[optB88-vdW] molybdenum hemicarbide (P-3m1): volume = 12.8 Å³ per atom
[r²SCAN] Sr2Ni3PdSn4 (P-4m2): states at the Fermi level = 0.55 per eV per atom
[r2SCAN+rVV10] orthorhombic AgCu2PS4(010) on monoclinic BiVO4(110): work of separation = 0.409 J/m², shortest distance across = 2.02 Å, interface dipole = 0.565 eV
[SCAN] Mn4CoAl5 (P4/mmm): computed band gap = 0.00 eV
[GGA-PBEsol] Pd3InC (Pm-3m): bulk modulus = 192 GPa
[r2SCAN with spin–orbit coupling] potassium zinc orthophosphate (Pna2_1), conduction electrons: Seebeck coefficient at 900 K (doping 1e+18 per cm³) = -548 μV/K, Seebeck coefficient at 900 K (doping 1e+19 per cm³) = -351 μV/K, Seebeck coefficient at 900 K (doping 1e+20 per cm³) = -167 μV/K
[r²SCAN] ScCo2Zn4 (I4/mmm): states at the Fermi level per eV per atom of its element (Sc 3d) = 0.60, states at the Fermi level per eV per atom of its element (Co 3d) = 0.69, states at the Fermi level per eV per atom of its element (Zn 3d) = 0.012
[r2SCAN+rVV10] C13H20O2 (Cc): mean Bader basin volume (C) = 8.2 Å³, mean Bader basin volume (H) = 6.8 Å³, mean Bader basin volume (O) = 15.3 Å³
[r2SCAN+rVV10] hexagonal V2AlC(0001) on orthorhombic NiGe(101): work of separation = 4.33 J/m², shortest distance across = 2.43 Å, contact potential = 0.00694 eV
[r2SCAN+rVV10 with HSE06 band edges] ZnMoTeO6 (P2_12_12), O_i center, defect formation energy minimized over growth conditions: formation energy with Fermi level in mid gap = 2.44 eV
[r2SCAN+rVV10] YAs3S6 (P2_1/m): hole mass (along b) = 1.1 m_e, hole mass (along [101]) = 1.4 m_e, hole mass (along [10−1]) = 5.8 m_e
[r²SCAN] EuHfS3 (Pnma): sizes of spin moments (with spin-orbit coupling, Eu) = 6.70 μB
[r2SCAN+rVV10] NaCoNi2O6 (C2/m), neutral O vacancy (site 2 of 2), 30-atom cell, from the pure elements: defect formation energy = 2.65 eV
[r²SCAN] Tl3B3S10 (P-1), (011) face, Tl-terminated, with Tl and TlS2 beneath, from the bulk band edges: surface electron affinity = 2.97 eV
[r2SCAN shifted to the HSE06 gap] CsK(BF4)2 (R-3m): refractive index at long wavelengths = 1.37, electronic permittivity = 1.88, refractive index at 589 nm = 1.38, birefringence at long wavelengths = 0.000, birefringence at 589 nm = 0.000, Abbe number = 130
[r2SCAN+rVV10] Sr2ScGaTe5 (Cmc2_1): quadrupole coupling size (Ga) = 15.9 MHz, highest NQR line (Ga) = 8.63 MHz
[r²SCAN] Ba2PuTaO6 (C2/m): nearest neighbours (Ta–O) = 2.00 Å, nearest neighbours (Pu–O) = 2.32 Å, nearest neighbours (Ba–O) = 2.73 Å
[r²SCAN] silver orthothiophosphate (Pmn2_1): electron density of states mass = 0.25 m_e, effective density of conduction states at 300 K = 3.1e+18 per cm³, distance to the next conduction band = 0.86 eV, hole mass = 1.0 m_e, hole density of states mass = 1.2 m_e, effective density of valence states at 300 K = 3.2e+19 per cm³
[r2SCAN+rVV10 with HSE06 band edges] orthorhombic AgCuS(110)/tetragonal CuInSe2(110) stack, fit 2: valence offset (film less substrate) = 0.791 eV, conduction offset (film less substrate) = 1.18 eV
[r²SCAN] Tl2NpF6 (Cmcm): distance to the next valence band of its spin = 0.16 eV
[r²SCAN] CaLa3Sn12 (P4/mmm): mean Bader charge (Ca) = 1.33 e, mean Bader charge (La) = 1.34 e, mean Bader charge (Sn) = -0.45 e
[r2SCAN+U] Ba2FeO4 (P2_1/c): elastic constant (C11) = 101 GPa, elastic constant (C12) = 42.1 GPa, elastic constant (C13) = 44.1 GPa, elastic constant (C22) = 135 GPa, elastic constant (C23) = 50.5 GPa, elastic constant (C33) = 96.8 GPa
[GGA-PBEsol] In2GaAlSb4 (Pmm2): lowest optical phonon at the zone centre (negative if imaginary) = 35.23 cm⁻¹, mean lattice thermal conductivity at 300 K = 9.409 W/(m K), mean lattice thermal conductivity at 300 K with a single isotope of each element = 9.474 W/(m K)
[vdW-DF2] iron platinum (C2/m): density of states within about 0.2 eV of the Fermi level = 0.723 states/eV per atom, mean Fermi velocity = 3.684 10⁵ m/s, spin polarisation near the Fermi level = -53.01 %, largest spin moment on one atom = 2.841 μB [measured: FePt (chemically ordered): ordered moment 2.8 μB (for Fe, neutron diffraction)]